Calculated properties

With DFT-r2SCAN, we obtain for BaPd2AsP in I4/mmm, no. 139 a volume of the conventional unit cell (Z = 4) of 410.8 Å³.
With MACE-MPA-0 (machine-learned potential), we obtain for LaYSb2 in R-3m, no. 166 a cell volume V (hexagonal axes) of 390.5 Å³ and a number of formula units Z of 3.
Calculations on Bi2MnFeO6 in R3, no. 146 with DFT-PBEsol yield a unit-cell volume (hexagonal axes, Z = 3) of 350.4 Å³.
Calculations on Ni2Te2BrCl in Pmm2, no. 25 with r²SCAN+rVV10 yield a cell volume V of 134.5 Å³ and a number of atoms in the cell of 6.
With DFT-r2SCAN, we obtain for NaBa(CO3)F in P-6m2, no. 187 a cell volume (7 atoms) of 99.82 Å³.
With DFT-r2SCAN, we obtain for RbLiMgS2 in I-4m2, no. 119 a conventional cell volume of 232.6 Å³, a number of formula units Z of 2 and a volume per atom of 23.26 Å³.
With TM, we obtain for AlB2-type TaB2 in P6/mmm a unit-cell volume of 27.17 Å³ and a number of formula units Z of 1.
With r²SCAN+rVV10, we obtain for La3As2Se in Immm, no. 71 a cell volume of 347.5 Å³ and a number of atoms in the cell of 12.